compound & symmetry & method & result \\
\hline
hexagonal MoWPt$_4$ & #191 & EAM (force field) & volume of the conventional unit cell (6 atoms) 98.09 Å³ \\
Cs2Ti9Pb5Bi6 & Fmmm & r2SCAN+rVV10 & unit cell volume 2364 Å³; number of atoms in the cell 88 \\
hexagonal MnSn & #194 & DFT (r2SCAN) & volume of the conventional unit cell (4 atoms) 83.16 Å³ \\
cubic HfSc$_3$N$_4$ & #221 & DFT-PBE & unit cell volume (8 atoms) 91.88 Å³ \\
orthorhombic La$_2$CdCu & #38 & hybrid DFT (HSE06) & conventional cell volume 225.8 Å³; number of atoms in the cell 8 \\
tetragonal Mn$_2$PtAl & #123 & DFT (r2SCAN) & unit cell volume (Z = 1) 57.60 Å³ \\
TiRuAgCu & I-4m2 & RPBE & cell volume (8 atoms) 119.8 Å³ \\
zinc-blende beryllium telluride & - & DFT-PBEsol & cell volume 176.8 Å³; number of atoms in the cell 8 \\
monoclinic Sc$_2$ZnSiO$_6$ & #14 & rigid-ion Morse (force field) & cell volume 198.0 Å³; number of formula units Z 2 \\
monoclinic Ge$_2$Si$_3$C$_3$ & #6 & PET-OMat-S (machine-learned potential) & volume of the unit cell 106.0 Å³; number of atoms in the cell 8; volume per atom 13.25 Å³ \\
orthorhombic VRu$_3$ & #63 & DFT (r2SCAN) & unit cell volume (Z = 4) 214.8 Å³ \\
cubic Cr$_3$Si (trichromium silicide) & #223 & DFT (LDA) & unit cell volume (Z = 2) 86.39 Å³; volume per atom 10.80 Å³ \\
monoclinic KAg$_3$Nb$_4$O$_{12}$ & #6 & DFT (r2SCAN) & unit cell volume (20 atoms) 249.8 Å³; volume per atom 12.49 Å³ \\
tetragonal In$_3$GaN$_4$ & #121 & PET-MAD-S 1.6 (machine-learned potential) & cell volume 230.8 Å³; number of atoms in the cell 16 \\
trigonal TaPd$_8$Cu$_6$ & #162 & DFT (r2SCAN) & volume of the conventional unit cell (Z = 1) 207.8 Å³ \\
In4GaSb5 & R-3m & PET-OMat-S (machine-learned potential) & cell volume (hexagonal axes) 839.2 Å³; number of atoms in the cell 30; volume per atom 27.97 Å³ \\
monoclinic Y$_3$C$_4$I$_2$ & #12 & r2SCAN+D4 & unit cell volume (18 atoms) 380.3 Å³ \\
C2H6Cl5TaTe & Cmc21 & r2SCAN+D3(BJ) & unit cell volume 1052 Å³; number of formula units Z 4 \\
triclinic Cd$_8$Zn$_3$ReTe$_{12}$ & #1 & r2SCAN+rVV10 & conventional cell volume (24 atoms) 773.5 Å³; volume per atom 32.23 Å³ \\
rhombohedral CsLaTe$_2$ & #166 & r2SCAN+D3(BJ)-ATM & cell volume (hexagonal axes, Z = 3) 518.0 Å³ \\
InScAsCl & R3m & optB88-vdW & unit cell volume (hexagonal axes, Z = 3) 360.8 Å³ \\
CuZn3BS5 & P1 & HSEsol & unit cell volume 169.7 Å³; number of atoms in the cell 10; volume per atom 16.97 Å³ \\
monoclinic CsKLaBiTe$_4$ & #10 & DFT (r2SCAN) & cell volume V 329.5 Å³; number of atoms in the cell 8 \\
ZrSi2O6 & P-31m & DFT (r2SCAN) & unit cell volume 84.86 Å³; number of formula units Z 1 \\
monoclinic Na$_5$AuBrCl$_3$ & #8 & hybrid DFT (HSE06) & cell volume V 490.9 Å³; number of formula units Z 2 \\
trigonal AlGa$_3$N$_2$As$_2$ & #156 & hybrid DFT (HSE06) & unit cell volume 133.4 Å³; number of formula units Z 1; volume per atom 16.67 Å³ \\
rhombohedral TcAgF$_6$ & #148 & SevenNet-l3i5 (machine-learned potential) & volume of the unit cell (hexagonal axes) 403.2 Å³; number of atoms in the cell 24 \\
tetragonal TeO$_2$F$_2$ & #123 & rev-vdW-DF2 & unit-cell volume 92.52 Å³; number of formula units Z 1; volume per atom 18.50 Å³ \\
rhombohedral NaInS$_2$ & #166 & DFT-PBEsol & volume of the conventional unit cell (hexagonal axes, Z = 3) 248.7 Å³ \\
rhombohedral Hg$_2$TeS & #160 & r2SCAN+rVV10 & volume of the conventional unit cell (hexagonal axes) 360.6 Å³; number of formula units Z 3 \\
orthorhombic InGaAsP & #24 & PET-OMAD-S (machine-learned potential) & unit cell volume 383.6 Å³; number of atoms in the cell 16 \\
3C-silicon carbide & #216 & DFT-PBE & unit-cell volume 84.40 Å³; number of formula units Z 4 \\